Simulation summary

| crystal | symmetry | method | result |
|---|---|---|---|
| Mn5Pt | C2/m | PET-OMat-S (machine-learned potential) | unit-cell volume 153.7 Å³; number of formula units Z 2; volume per atom 12.81 Å³ |
| Mn5Si3-type Y5Si3 | - | revPBE+D3 | unit cell volume 377.0 Å³; number of formula units Z 2; volume per atom 23.56 Å³ |
| Sr3Ca2ZnN3Cl3 | Cm | PBEsol | cell volume V 472.1 Å³; number of atoms in the cell 24; volume per atom 19.67 Å³ |
| MgAs2 | I4122 | revTPSS | conventional cell volume (Z = 4) 287.7 Å³ |
| WSbO5 | P21 | r2SCAN+rVV10 | cell volume V (Z = 8) 698.3 Å³ |
| tetragonal PbTiO3 | P4mm | r2SCAN | cell volume V (5 atoms) 65.17 Å³; volume per atom 13.04 Å³ |
| Ge2SSe | P4/mmm | AM05 | cell volume V (4 atoms) 81.43 Å³ |
| Fe2Ti3O8 | C2/m | PBEsol | conventional cell volume (Z = 2) 275.0 Å³ |
| orthorhombic zinc tin nitride | Pna21 | r2SCAN | cell volume 215.5 Å³; number of atoms in the cell 16; volume per atom 13.47 Å³ |
| Bi3AlSi6O18 | P3 | r2SCANh | conventional cell volume (28 atoms) 380.8 Å³ |
| LiAgCuF4 | I-4 | r2SCAN | cell volume V (14 atoms) 184.7 Å³ |
| Ba2Li6In | P-3m1 | HISS | unit cell volume (9 atoms) 265.9 Å³ |
| Ca4SeS3 | Cmmm | r2SCAN | cell volume 381.4 Å³; number of formula units Z 2 |
| Ti4WIr3 | Im-3m | r2SCAN | volume of the unit cell 239.8 Å³; number of formula units Z 2 |
| Y5Al2Sb2 | Cmce | r2SCAN+rVV10 | conventional cell volume 982.1 Å³; number of atoms in the cell 36 |
| MoWIr2Rh6Ni6 | I-42m | r2SCAN | conventional cell volume (32 atoms) 413.9 Å³ |